* rock-salt hafnium(III) nitride: GGA-PBEsol unit cell volume 90.55 Å³, number of atoms in the cell 8
* ZnMg2S3 [P3m1]: LDA unit cell volume 124.0 Å³, number of atoms in the cell 6, volume per atom 20.66 Å³
* monoclinic Al$_2$GaSb$_3$ [Cc]: MACE-MPA-0 (machine-learned potential) unit cell volume 717.0 Å³, number of atoms in the cell 24
* tetragonal Ti$_2$ZrScP$_2$ [I4mm]: r²SCAN unit cell volume 198.2 Å³, number of atoms in the cell 12, volume per atom 16.52 Å³
* monoclinic Al$_2$Ga$_2$AsSb$_3$ [Pm]: MACE-MPA-0 (machine-learned potential) unit cell volume 225.0 Å³, number of formula units Z 1, volume per atom 28.12 Å³
* AgInSeTe [Cc]: LDA unit cell volume 461.5 Å³, number of atoms in the cell 16
* tetragonal Al$_2$InRh$_3$ [P4/mmm]: r²SCAN unit cell volume 85.86 Å³, number of formula units Z 1
* KIrIn3 [Pm-3m]: r²SCAN unit cell volume (Z = 1) 141.1 Å³
* trigonal Sr$_3$C$_6$Se$_2$I$_2$ [P-3m1]: r2SCAN+rVV10 unit cell volume (13 atoms) 297.7 Å³, volume per atom 22.90 Å³
* tetragonal Ti$_{18}$BaN$_{18}$ [P4/mmm]: r²SCAN unit cell volume 405.9 Å³, number of formula units Z 1
* monoclinic Cd$_4$CaSrP$_4$ [C2/m]: LDA unit cell volume (20 atoms) 433.1 Å³, volume per atom 21.66 Å³
* triclinic UK$_2$As$_2$Se$_6$ [P-1]: r2SCAN+rVV10 unit cell volume (Z = 1) 335.9 Å³